First-principles data

formula  space group  system  functional  Sommerfeld coefficient [mJ/(mol K²)]
Pd2CoSb8  P-1  -  PBEsol+DMFT  11.85
CdAl5Mn  Ama2  -  PBEsol+DMFT  11.228
Ni5Pt  P-6m2  -  PBEsol+DMFT  156.78
CoIr2Mo  Ama2  +1% strain applied along the [100] axis  PBEsol+DMFT  11.784
InRh3  I4/mmm  -  PBEsol+DMFT  9.948
TiTa3C4  I4/mmm  -  PBEsol+DMFT  5.768
MgCuZn2Se4  I-42m  +2% uniaxial strain along [100], other dimensions held  PBEsol+DMFT  10.392
Sc3Fe2RuSi3  Amm2  -2.4% biaxial strain in the (001) plane  PBEsol+DMFT  15.480
TaTiBa2O6  Fm-3m  -  PBEsol+DMFT  11.70
Ta3NbSi2  Fmm2  -  PBEsol+DMFT  6.930
W5CoTa4  P4/mmm  -  PBEsol+DMFT  42.33
MoTaSi2C4  P3m1  ordered P3m1 structure with 20% unlike-atom pairs  PBEsol+DMFT  7.816
NiSrBaSbO6  F-43m  -1% equibiaxial strain in (001)  PBEsol+DMFT  11.10
Co4Ca2B4ON  Cmmm  uniaxially strained by +2.4% along [100], zero transverse strain  PBEsol+DMFT  24.83
Al4RuTi  Cmmm  -  PBEsol+DMFT  6.282
Al3Pd2Co  P4/mmm  (110) face, t_film = 4.1 Å  PBEsol+DMFT  22.278
RhW  Pmma  +1.2% equibiaxial strain in (010)  PBEsol+DMFT  3.598
WNbTa2C2  P3m1  -  PBEsol+DMFT  5.166
Ba2Ru2O7  Fd-3m  on the lattice of Ca2Ru2O7  PBEsol+DMFT  22.20
ZnCuS2  P3m1  -  PBEsol+DMFT  5.044
Pd12W  Im-3  -  PBEsol+DMFT  10.98
FeCo4Ga5  P4/mmm  -  PBEsol+DMFT  37.95
Mg3Ni5PdSb3  Imm2  -  PBEsol+DMFT  12.60
CrB-type nickel monoboride (NiB)  -  -  PBEsol+DMFT  1.444
GaIrV  P-62m  -  PBEsol+DMFT  5.226
CaTi2Au3  P4/mmm  -  PBEsol+DMFT  34.206
BiInMnHf6  P-6  -  PBEsol+DMFT  22.716
Co2Cr  Cm  at 4 GPa  PBEsol+DMFT  14.523
Pd6SbTe2  I4mm  +1% biaxial strain parallel to (001), zero out-of-plane strain  PBEsol+DMFT  8.964
Pd3Co4  R-3m  -  PBEsol+DMFT  143.29
Ti2SiGe  P2/m  -  PBEsol+DMFT  6.132
Sc2RuIn  P4/mmm  (110) surface, 4.6 Å film  PBEsol+DMFT  7.972